Calculated properties

When Pd6PtAu2 [C2/m, #12] is calculated with r2SCAN meta-GGA, the Pt magnetic moment is 0.51 μB and the Au magnetic moment is 0.03 μB.

We ran r2SCAN meta-GGA on NbVMnNi9 [R3m, #160] and found that its V magnetic moment is 0.17 μB and its Mn magnetic moment is 3.78 μB.

We ran r2SCAN meta-GGA on Am3O3S [R-3] and found that its Am magnetic moment is 5.56 μB, its O magnetic moment is -0.08 μB and its S magnetic moment is -0.07 μB.

When Rb3Ag2UCl9 [C2/m] is calculated with r2SCAN+U, the U magnetic moment is 1.90 μB.

When Y5Co2Ag [I4/mcm, #140] is calculated with r2SCAN meta-GGA, the Co magnetic moment is 1.02 μB and the Ag magnetic moment is 0.03 μB.

We ran r2SCAN meta-GGA on MnRhGe [P-62m, #189] and found that its Mn magnetic moment is 3.91 μB and its Rh magnetic moment is 0.24 μB.

We ran r2SCAN meta-GGA on Li2NpPuN4 [I-4m2, #119] and found that its Np magnetic moment is 1.31 μB and its Pu magnetic moment is 3.42 μB.

We ran r2SCAN meta-GGA on Ba4Bi3CuO12 [Im-3m, #229] and found that its Cu magnetic moment is 0.46 μB.

We ran r2SCAN+rVV10 on Na2CeSnBr8 [P2/m] and found that its Ce magnetic moment is 0.76 μB.

We ran r2SCAN meta-GGA on MoMn3Pd12 [P4/mmm, #123] and found that its Mo magnetic moment is 0.21 μB.

When Rb3CeY2O6 [C2/m, #12] is calculated with r2SCAN+U, the Ce magnetic moment is 0.93 μB.

We ran r2SCAN+U on Ag2CuCoF6 [P21/c] and found that its Cu magnetic moment is -0.75 μB and its Co magnetic moment is 2.60 μB.

We ran r2SCAN+U+rVV10 on MnFeBr4 [C2/m, #12] and found that its Mn magnetic moment is 4.55 μB and its Fe magnetic moment is -3.65 μB.

When Tl2CrPu3O12 [C2/m] is calculated with r2SCAN+U, the Cr magnetic moment is 2.28 μB.

We ran r2SCAN+rVV10 on K3Pu3SbS8 [R-3m] and found that its Pu magnetic moment is 4.51 μB.

When ZnCrPuO6 [P-31c] is calculated with r2SCAN meta-GGA, the Cr magnetic moment is 2.10 μB, the Pu magnetic moment is 1.70 μB and the O magnetic moment is -0.10 μB.

We ran r2SCAN meta-GGA on Ce3NS3 [Pnma, #62] and found that its N magnetic moment is -0.05 μB.

When La2Co5B4 [C2/m, #12] is calculated with r2SCAN meta-GGA, the La magnetic moment is -0.11 μB.

When NiCrTeO6 [P-31c, #163] is calculated with r2SCAN+U, the Ni magnetic moment is 1.74 μB, the Cr magnetic moment is -1.76 μB and the O magnetic moment is 0.05 μB.

We ran r2SCAN+rVV10 on RbTlNpBr6 [P-31c, #163] and found that its Np magnetic moment is 2.97 μB.

When K3Na3VCl8 [R-3m, #166] is calculated with r2SCAN+U+rVV10, the V magnetic moment is 2.54 μB.

When MoCrCo2 [Fm-3m, #225] is calculated with r2SCAN meta-GGA, the Mo magnetic moment is 0.21 μB, the Cr magnetic moment is 2.61 μB and the Co magnetic moment is 1.53 μB.

We ran r2SCAN+U on NiIrAsO6 [P-31c, #163] and found that its Ni magnetic moment is 1.70 μB, its Ir magnetic moment is -0.72 μB and its O magnetic moment is -0.11 μB.

We ran r2SCAN+U on Mg30MnVO32 [P4/mmm, #123] and found that its Mn magnetic moment is 4.16 μB and its V magnetic moment is -2.18 μB.

We ran r2SCAN+U+rVV10 on InSnVF6 [P1, #1] and found that its V magnetic moment is 1.50 μB.

When Zr5FeSn3 [P6_3/mcm, #193] is calculated with r2SCAN meta-GGA, the Fe magnetic moment is 2.40 μB and the Sn magnetic moment is 0.05 μB.

We ran r2SCAN+rVV10 on VP5O15 [Pc, #7] and found that its V magnetic moment is 0.79 μB.

When Y2MgFe [P4/mmm, #123] is calculated with r2SCAN meta-GGA, the Y magnetic moment is -0.20 μB and the Fe magnetic moment is 2.76 μB.

We ran r2SCAN+U on Li2YNpF8 [I-4, #82] and found that its Np magnetic moment is 3.49 μB.

When K2TlPuCl6 [P2_1/c, #14] is calculated with r2SCAN+U, the Pu magnetic moment is 4.71 μB.

We ran r2SCAN+rVV10 on C18H30CoN8O10 [P-1, #2] and found that its Co magnetic moment is 2.60 μB.

When K2EuBr4 [Pbam, #55] is calculated with r2SCAN+rVV10, the Eu magnetic moment is 6.89 μB.